When SrInSn2 (P4/mmm) is calculated with r2SCAN, the nearest neighbours (Sn–Sn) is 2.91 Å, the nearest neighbours (In–Sn) is 3.23 Å and the nearest neighbours (Sr–In) is 3.55 Å. We ran r2SCAN on FeNi2Pt (P4/mmm) and found that its nearest neighbours (Fe–Ni) is 2.59 Å and its nearest neighbours (Ni–Pt) is 2.59 Å. When TaV5Rh2 (P-4m2) is calculated with r2SCAN, the nearest neighbours (V–V) is 2.39 Å, the nearest neighbours (Ta–V) is 2.43 Å and the nearest neighbours (V–Rh) is 2.68 Å. We ran r²SCAN+rVV10 on C12H44N4O16P4 (P-1) and found that its nearest neighbours (H–O) is 0.97 Å, its nearest neighbours (H–N) is 1.05 Å, its nearest neighbours (C–H) is 1.08 Å and its nearest neighbours (P–O) is 1.48 Å.